Crystal  Symmetry  Case  Theory  Result
rhombohedral SnGeO<sub>3</sub>  R-3  -  r²SCAN+rVV10  CBM effective mass 0.96 mₑ
tetragonal W<sub>4</sub>Pt<sub>5</sub>Cu  P4/mmm  -  r²SCAN  CIELAB lightness L* 81; a* value 1; CIELAB b* -1; metric chroma C*<sub>ab</sub> 2
Hf2V3Ir  R-3m  -  PBEsol+SOC  relative increase in electrical resistivity with temperature at 300 K 0.38 % per K; resistivity ρ at T = 77 K 2.7 uOhm cm; ρ<sub>wire</sub> (8 nm, 300 K, best of three axes) 37 uOhm cm; current-weighted electron mean free path at 300 K 9.1 nm; Drude scattering time τ at 300 K 21 fs; κ<sub>el</sub> at 300 K from the Wiedemann–Franz relation 31 W/mK
Hg3S2ICl  C2/m  -  r²SCAN+rVV10  formation energy per atom -0.41 eV atom⁻¹
trigonal La<sub>2</sub>Al<sub>7</sub> (10-10) surface  P-3m1  -  r²SCAN  work function φ 3.26 eV
trigonal Dy<sub>2</sub>O<sub>2</sub>(CN<sub>2</sub>)  P-3m1  absolute temperature 600 K  r²SCAN  phonon frequency at which cumulative κ<sub>lat</sub> reaches 50% of the total 77 cm⁻¹; phonon frequency at which cumulative κ<sub>lat</sub> reaches 90% of the total 171 cm⁻¹
monoclinic BaAgMgF<sub>6</sub>  C2/m  -  r²SCAN  maximum sphere-projected spin moment 0.56 Bohr magnetons; average spin splitting in the highest 1 eV of occupied states 0.028 eV; mean spin-splitting energy over the first 1 eV of the unoccupied bands 0.008 eV
monoclinic MnNi<sub>4</sub>Ge  C2/m  -  r²SCAN  maximum sphere-projected spin moment 3.45 Bohr magnetons
monoclinic Na<sub>2</sub>Al(CO<sub>3</sub>)(PO<sub>4</sub>)  P2<sub>1</sub>/m  -  r²SCAN  energy above hull (E<sub>hull</sub>) 8 meV/atom; energy of cohesion 5.44 eV atom⁻¹; calculated density 2.65 g cm⁻³
monoclinic Cs<sub>2</sub>NiAtO<sub>6</sub>  C2/m  -  HSE06  magnitude of the largest Ni magnetic moment within atomic spheres 0.89 Bohr magnetons; magnitude of the largest O magnetic moment within atomic spheres 0.10 Bohr magnetons
orthorhombic MnFe<sub>2</sub>CoNi<sub>2</sub>  Pmmm  -  PBEsol  electron spin polarization in an energy window around E<sub>F</sub> -49.65 %; largest atomic spin magnetic moment 3.218 Bohr magnetons
tetragonal RuPtNi<sub>2</sub>Al<sub>4</sub>  P4mm  neutral Pt vacancy, 32-atom supercell, referenced to the pure elements  PET-OMat-S (machine-learned potential)  defect formation enthalpy ΔH<sub>f</sub> 1.87 eV